First-principles data

crystal; symmetry; method; ratio of absorption cross-section to particle volume for a small sphere suspended in water at wavelengths of 400 to 700 nm [μm²/μm³]; ratio of absorption cross-section to particle volume for a small sphere suspended in water at wavelengths of 700 to 1350 nm [μm²/μm³]
Sc2Au2Al; P4/mbm; r2SCAN; 20; 4.3
Fe₅Pd; Cmmm; r2SCAN; 17; 5.0